PBEsol+DMFT gives Al1 Mo2 W1 (P42/mmc) a coefficient of the T-linear term in the electronic heat capacity of 4.348 mJ/(mol K²).
r2SCAN predicts that B3 Ir1 Nb1 (Cmcm) has an E_above_hull of 47 meV per atom, a cohesive energy per atom of 6.95 eV atom⁻¹, a N(E_F) of 0.25 per eV per atom, a band-structure Sommerfeld coefficient γ_band of 2.90 mJ/(mol K²), a mass per unit volume of 11 g/cm³ and a formation energy with SOC of -0.517 eV atom⁻¹.
r2SCAN predicts that Ba3 In7 Sn4 (C2/m) has an E_above_hull of 56 meV per atom, a cohesive energy per atom of 3.02 eV atom⁻¹, a N(E_F) of 0.37 per eV per atom, a band-structure Sommerfeld coefficient γ_band of 12.2 mJ/(mol K²), a mass per unit volume of 6.44 g/cm³ and a formation energy with SOC of -0.453 eV atom⁻¹.
PBEsol+DMFT gives a (11-20)-oriented surface of Al1 Co3 (P-6m2) (t_film = 5.1 Å) a coefficient of the T-linear term in the electronic heat capacity of 83.64 mJ/(mol K²).